* tetragonal O5SbTa in I4mm: DFT (PBE) volume of the unit cell (14 atoms) 263.4 Å³
* tetragonal Al2GaZr in I4/mmm: SCAN volume of the unit cell 139.1 Å³, number of atoms in the cell 8
* MgGeO3 in R3c: r2SCAN meta-GGA volume of the unit cell (hexagonal axes, Z = 6) 283.5 Å³
* monoclinic ordered Al0.75Ga0.25P0.5Sb0.5 in C2: DFT (PBEsol) volume of the unit cell 388.1 Å³, number of atoms in the cell 16, volume per atom 24.25 Å³